- TcCu49Ge6 (Pmm2): r²SCAN net magnetic moment 0.00 μB per formula unit
- RuCsO3 (#14): optB86b-vdW (remark: not the ground state; doubtful) net magnetic moment 0.2 μB per formula unit
- V5K3O10 (#1): PBE net magnetic moment 2.00 μB per formula unit
- Sc2SiSe (#63): r²SCAN+rVV10 net magnetic moment 0.00 μB per formula unit
- NbVO5 (C2/m): r²SCAN net magnetic moment 0.00 μB per formula unit
- RhNi5MnTa (#47): LDA (remark: another spin order may be lower) net magnetic moment 4.00 μB per formula unit
- Fe2MnSi (Fm-3m): rVV10 (remark: in its own antiferromagnetic order) net magnetic moment 0.00 μB per formula unit
- La(CN2)Br (P21/m): r²SCAN net magnetic moment 0.00 μB per formula unit
- FeCoBaF7 (#5): PBE+U net magnetic moment 0.00 μB per formula unit
- CaRh (Pnma): r²SCAN (remark: the magnetic order is undecided) net magnetic moment 0.3 μB per formula unit
- Mn3NiCu2O8 (#166): r²SCAN+U net magnetic moment 7.0 μB per formula unit
- Li4SeBr2 (#160): r²SCAN+D4 net magnetic moment 0.00 μB per formula unit
- AgBI4 (#82): r²SCAN+rVV10 net magnetic moment 0.00 μB per formula unit
- Sc4CaO6 (#63): r²SCAN net magnetic moment 0.00 μB per formula unit
- MoNiB (Pnma): r²SCAN net magnetic moment 0.00 μB per formula unit
- Bi2Sn2Se5 (P-3m1): r²SCAN+rVV10 net magnetic moment 0.00 μB per formula unit
- Be6Co2B (#189): r²SCAN (remark: the magnetic order is undecided) net magnetic moment 0.00 μB per formula unit
- Pd5As3 (#11): r²SCAN+rVV10 net magnetic moment 0.00 μB per formula unit
- thortveitite-type In2Si2O7: r²SCAN+rVV10 net magnetic moment 0.00 μB per formula unit
- Ti3Mn4Sb (Im-3m): r²SCAN net magnetic moment 6.02 μB per formula unit
- GaNi2Lu6 (#71): r²SCAN net magnetic moment 0.00 μB per formula unit
- Mo2Sb2Te (#116): r²SCAN+rVV10 net magnetic moment 0.00 μB per formula unit
- Mg2B2O5 (#14): r²SCAN net magnetic moment 0.00 μB per formula unit
- FeLi2Cl4 (#65): r²SCAN+rVV10 net magnetic moment 0.00 μB per formula unit
- Sc17TaMo2TcO36 (P1): r²SCAN (remark: the magnetic order is undecided) net magnetic moment 3.00 μB per formula unit
- Os2Mn (#10): r²SCAN net magnetic moment 0.00 μB per formula unit
- BaBr4 (#2): r²SCAN+rVV10 net magnetic moment 0.00 μB per formula unit
- CoCu2SiTe4 (#121): WC (remark: not the ground state) net magnetic moment 2.47 μB per formula unit
- Os4NiTaSc2B2 (#127): r²SCAN net magnetic moment 0.00 μB per formula unit
- NiPtFe3Mn3 (#99): r²SCAN (remark: another spin order may be lower) net magnetic moment 21.15 μB per formula unit
- ZnMnH4 (#65): PBE (remark: another spin order may be lower) net magnetic moment 2.90 μB per formula unit
- CuZnCa4O6 (#12): HSE06 (remark: another spin order may be lower) net magnetic moment 1.00 μB per formula unit